Simulation summary

r2SCAN+U gives manganese(IV) oxide (Pbca, orthorhombic) a cell volume V of 231.1 Å³ and a number of atoms in the cell of 24. PET-MAD-S 1.6 (machine-learned potential) predicts that Mg3CdTi4N8 (P1) has a volume of the unit cell (16 atoms) of 204.9 Å³. r²SCAN predicts that Hf7ZrO16 (P-1) has a volume of the unit cell of 555.4 Å³ and a number of formula units Z of 2. PET-MAD-S 1.6 (machine-learned potential) predicts that Hg2CdTe3 (C2, monoclinic) has a cell volume V (Z = 2) of 398.9 Å³. r²SCAN predicts that LuTa3B8 (P6/mmm, hexagonal) has a unit cell volume (12 atoms) of 113.2 Å³ and a volume per atom of 9.430 Å³. r²SCAN predicts that NaMgF3 (Pm-3m) has a unit-cell volume (5 atoms) of 58.75 Å³ and a volume per atom of 11.75 Å³. LDA gives Cd4SSeTe2 (P3m1, trigonal) a volume of the unit cell of 230.6 Å³ and a number of formula units Z of 1. TM predicts that BaAu2AlSn (P4/nmm, tetragonal) has a unit cell volume of 237.2 Å³ and a number of atoms in the cell of 10. r²SCAN predicts that CaPb3Se4 (Cmmm, orthorhombic) has a conventional cell volume of 460.5 Å³ and a number of formula units Z of 2. GGA-PBE gives Y6MnCoSn (Immm) a unit-cell volume of 925.6 Å³, a number of formula units Z of 4 and a volume per atom of 25.71 Å³. r²SCAN predicts that La2Mg3Ag2 (C2/m, monoclinic) has a unit cell volume of 360.2 Å³ and a number of formula units Z of 2. OFR2 gives InAl3N2P2 (P3m1) a unit cell volume of 128.5 Å³ and a number of atoms in the cell of 8. PBE0-1/3 predicts that Fr2TlInCl6 (Fm-3m, cubic) has a unit cell volume of 1398 Å³ and a number of atoms in the cell of 40. vdW-DF-cx predicts that Ca2PdNiZn (Imm2, orthorhombic) has a unit cell volume of 195.5 Å³ and a number of formula units Z of 2. GGA-PBEsol predicts that trizinc diphosphide (Ia-3, cubic) has a unit cell volume (80 atoms) of 1433 Å³. r²SCAN predicts that titanium monoaluminide (Pnma, orthorhombic) has a cell volume (Z = 4) of 128.3 Å³. MACE-MPA-0 (machine-learned potential) predicts that BaCaHf2O6 (Imm2) has a unit cell volume of 280.2 Å³ and a number of formula units Z of 2. rVV10 predicts that Sn2Ge2SSe3 (Pm, monoclinic) has a unit-cell volume of 419.7 Å³ and a number of formula units Z of 2. GGA-PBEsol predicts that PbHgS2 (P3m1, trigonal) has a volume of the unit cell (4 atoms) of 118.4 Å³. HISS gives CoPtNiGa (P4/nmm, tetragonal) (remark: doubtful) a unit cell volume of 105.1 Å³ and a number of atoms in the cell of 8. PET-OMat-S (machine-learned potential) gives TaNbMo2P4 (Imm2, orthorhombic) a volume of the unit cell of 243.8 Å³ and a number of atoms in the cell of 16. GGA-PBEsol predicts that Sr2NiSi3 (Pmm2, orthorhombic) has a unit-cell volume (6 atoms) of 129.4 Å³. GGA-PBEsol predicts that In2AlP3 (Cm, monoclinic) has a cell volume (Z = 2) of 241.9 Å³ and a volume per atom of 20.16 Å³. SevenNet-0 (machine-learned potential) gives K2LuInO4 (P2/m, monoclinic) a unit cell volume of 122.7 Å³ and a number of formula units Z of 1. r²SCAN gives Ca2MgCu3 (R-3m, rhombohedral) a unit cell volume (hexagonal axes) of 348.1 Å³ and a number of formula units Z of 3. r²SCAN predicts that AgBS2 (I-42d) has a unit cell volume of 257.7 Å³ and a number of atoms in the cell of 16. PET-OMat-S (machine-learned potential) gives PdNiGe2 (Pmn2_1, orthorhombic) a unit-cell volume (Z = 2) of 121.8 Å³. MACE-MPA-0 (machine-learned potential) gives Ca2Au4GaGe3 (P-4m2, tetragonal) a unit cell volume of 212.5 Å³ and a number of formula units Z of 1. r²SCAN gives Ca4Sb2N (I4/mmm) a cell volume V (14 atoms) of 365.5 Å³. r²SCAN predicts that NaTi2N3 (I4/mmm, tetragonal) has a volume of the unit cell of 147.1 Å³, a number of atoms in the cell of 12 and a volume per atom of 12.26 Å³. PET-OMat-S (machine-learned potential) gives TiBiTe2 (P-6m2, hexagonal) a unit cell volume of 117.7 Å³ and a number of atoms in the cell of 4. GGA-PBEsol gives NiCu (R-3m, rhombohedral) a unit cell volume (hexagonal axes) of 129.5 Å³ and a number of formula units Z of 6.